{"compound": "rhombohedral Al4GaPSb4", "space_group": "R3m, rhombohedral", "method": "MACE-MPA-0 (machine-learned potential)", "lowest zone-center optical phonon frequency (negative if imaginary) [cm-1]": 36.58}
{"compound": "monoclinic AsGaIn3P3", "space_group": "Cm, monoclinic", "system": "(001) in-plane biaxial strain of +2.4%, no out-of-plane cell relaxation", "method": "PET-MAD-S 1.6 (machine-learned potential)", "lowest zone-center optical phonon frequency (negative if imaginary) [cm-1]": 57.64}
{"compound": "monoclinic AlAs3GaIn2P", "space_group": "Cm, monoclinic", "system": "(001) in-plane biaxial strain of +2%, no out-of-plane cell relaxation", "method": "DFT-HSE06", "lowest zone-center optical phonon frequency (negative if imaginary) [cm-1]": 58.23}
{"compound": "tetragonal NbPd3W2", "space_group": "P4/mmm, tetragonal", "method": "DFT-PBEsol", "lowest zone-center optical phonon frequency (negative if imaginary) [cm-1]": 73.47, "phonon contribution to the basal-plane electrical resistivity at 300 K [uOhm cm]": 14.47, "ρc (phonon-limited, 300 K) [uOhm cm]": 16.24, "electron-phonon mass enhancement parameter λ": 0.459, "electron MFP at 300 K [nm]": 7.432}
{"compound": "V3Al", "space_group": "Pm-3n", "system": "-0.75% uniaxial strain along [110]", "method": "MACE-MPA-0 (machine-learned potential)", "lowest zone-center optical phonon frequency (negative if imaginary) [cm-1]": 80.62}
{"compound": "tetragonal As2CaGe", "space_group": "I-42d, tetragonal", "method": "DFT-PBEsol", "lowest zone-center optical phonon frequency (negative if imaginary) [cm-1]": 46.66}
{"compound": "Ti2Pd2GeSi", "space_group": "R3m", "system": "+2.4% biaxial strain in the (0001) plane", "method": "DFT-r2SCAN", "lowest zone-center optical phonon frequency (negative if imaginary) [cm-1]": 60.36}
{"compound": "trigonal N2RuW", "space_group": "P3m1, trigonal", "method": "DFT-HSE06", "remark": "doubtful: it relaxed to a cell whose proportions differ from the given one's by over 8%", "lowest zone-center optical phonon frequency (negative if imaginary) [cm-1]": 105.9}
{"compound": "scheelite-type CaMoO4", "space_group": "I41/a", "system": "+2% biaxial strain in the (001) plane", "method": "DFT-r2SCAN", "lowest zone-center optical phonon frequency (negative if imaginary) [cm-1]": 121.8, "mean clamped-ion dielectric constant": 3.685, "polarization-averaged long-wavelength refractive index": 1.920, "birefringence n∥ − n⊥ relative to the optic axis": -0.002, "observed": "unstrained CaMoO4 (powellite, I41/a): size of the birefringence = 0.011 (at 589 nm); unstrained CaMoO4 (powellite, tetragonal, I41/a): refractive index = 1.974 (at 589 nm)"}
{"compound": "GeSi3", "space_group": "P2/m", "method": "PET-OMat-S (machine-learned potential)", "lowest zone-center optical phonon frequency (negative if imaginary) [cm-1]": 77.52}
{"compound": "monoclinic Ag2SeTe2", "space_group": "C2/m, monoclinic", "system": "+1.2% [100]/[010] shear strain", "method": "DFT-PBEsol", "lowest zone-center optical phonon frequency (negative if imaginary) [cm-1]": 45.29}
{"compound": "rhombohedral F6ScTl", "space_group": "R-3, rhombohedral", "system": "external pressure of 15 GPa", "method": "HISS", "lowest zone-center optical phonon frequency (negative if imaginary) [cm-1]": 23.23}
{"compound": "CuTi2As3", "space_group": "P-4m2", "method": "DFT-HSE06", "lowest zone-center optical phonon frequency (negative if imaginary) [cm-1]": 84.82}
{"compound": "Ga5P3Sb2", "space_group": "R3m", "method": "PET-OMAD-S (machine-learned potential)", "lowest zone-center optical phonon frequency (negative if imaginary) [cm-1]": 37.23}
{"compound": "tetragonal Ni2ZnZr", "space_group": "P4/mmm, tetragonal", "method": "SevenNet-l3i5 (machine-learned potential)", "lowest zone-center optical phonon frequency (negative if imaginary) [cm-1]": 117.5}
{"compound": "cubic cobalt distannide", "space_group": "Fm-3m, cubic", "system": "(001) in-plane biaxial strain of +1%, no out-of-plane cell relaxation", "method": "DFT-HSE06", "lowest zone-center optical phonon frequency (negative if imaginary) [cm-1]": 137.1}